Computed values

[MACE-MPA-0 (machine-learned potential)] PbSi2 in C2/m, no. 12: unit cell volume = 315.8 Å³, number of atoms in the cell = 12
[BLYP+D3] Zn5C2Te in P-62m, no. 189: unit cell volume (8 atoms) = 135.1 Å³
[GFN1-xTB (tight binding)] ZnHgPb6Se8 in P2/m, no. 10: unit cell volume = 401.2 Å³, number of atoms in the cell = 16
[r2SCAN+rVV10] chalcopyrite cadmium germanium phosphide: unit cell volume = 355.5 Å³, number of atoms in the cell = 16
[OFR2] Ti3PO2 in P-3m1: unit cell volume = 68.18 Å³, number of atoms in the cell = 6, volume per atom = 11.36 Å³
[r²SCAN] CuScH2 in P4/mmm, no. 123: unit cell volume = 37.08 Å³, number of atoms in the cell = 4
[Stillinger-Weber (force field)] Zn3CdSSe2Te in P1: unit cell volume = 197.2 Å³, number of atoms in the cell = 8, volume per atom = 24.65 Å³
[PBEsol] Cu2MgBaP2 in P-3m1, no. 164: unit cell volume = 108.9 Å³, number of formula units Z = 1, volume per atom = 18.15 Å³
[HSE06] double perovskite MgLa2GeO6: unit cell volume (hexagonal axes, Z = 3) = 350.4 Å³
[MACE-MPA-0 (machine-learned potential)] NiAs-type niobium monosulfide: unit cell volume (4 atoms) = 62.92 Å³
[r2SCAN+rVV10] CdCs2Br3Cl in Immm, no. 71: unit cell volume (Z = 2) = 510.0 Å³
[r2SCAN+U+rVV10] SrFeO4 (strontium ferrate(VI)) in I41/a, no. 88: unit cell volume (Z = 4) = 324.7 Å³
[r²SCAN] AuNp(PO4)2 in P-1: unit cell volume (12 atoms) = 208.7 Å³
[PBEsol] HfZrGeSiO8 in I-4: unit cell volume (24 atoms) = 239.5 Å³
[PBEsol] Na2HfBrI5 in I4mm: unit cell volume (Z = 2) = 768.6 Å³
[PET-OMat-S (machine-learned potential)] FeHfAs in P-62m, no. 189 (remark: not the ground state): unit cell volume (9 atoms) = 138.3 Å³
[r²SCAN] Ti15C8 in Cm, no. 8: unit cell volume = 593.9 Å³, number of atoms in the cell = 46
[r²SCAN] Ir (iridium): unit cell volume = 57.17 Å³, number of atoms in the cell = 4
[vdW-DF3-opt2] Zr2HfGeO8 in I-42m, no. 121: unit cell volume (Z = 2) = 262.3 Å³
[r2SCAN+rVV10] UPmCs2Se4 in P2/m, no. 10: unit cell volume = 270.6 Å³, number of formula units Z = 1
[r²SCAN] TlNa2 in P6/mmm: unit cell volume = 81.10 Å³, number of formula units Z = 1
[PBEsol] Li4SiGeS6 in Cm, no. 8: unit cell volume = 470.7 Å³, number of atoms in the cell = 24
[PBEsol] Co3Mn2Si in P63/mmc, no. 194: unit cell volume (Z = 2) = 136.0 Å³
[MACE-MPA-0 (machine-learned potential)] Ca2SbTaO6 in I4/m, no. 87: unit cell volume (20 atoms) = 279.8 Å³
[SG4] AlCo4Nb in F-43m, no. 216: unit cell volume = 282.2 Å³, number of formula units Z = 4, volume per atom = 11.76 Å³
[r2SCAN+rVV10] C3N4 (carbon nitride) in P-6m2, no. 187: unit cell volume = 66.57 Å³, number of formula units Z = 1
[r²SCAN] K2PdC2 in P63/mmc: unit cell volume = 236.7 Å³, number of atoms in the cell = 10, volume per atom = 23.67 Å³
[r2SCAN+rVV10] chalcopyrite silver aluminum disulfide: unit cell volume (Z = 4) = 335.5 Å³
[HSE06] TiK2Br4I2 in C2/m, no. 12: unit cell volume (Z = 2) = 653.6 Å³
[CHGNet 0.3.0 (machine-learned potential)] V2NbTaO8 in P-1, no. 2: unit cell volume (12 atoms) = 138.8 Å³, volume per atom = 11.57 Å³
[LDA] AlB2N3 in P3m1, no. 156: unit cell volume (Z = 1) = 43.31 Å³
[PET-OMat-S (machine-learned potential)] Sr2SbVO6 in Amm2, no. 38: unit cell volume (Z = 2) = 323.7 Å³, volume per atom = 16.18 Å³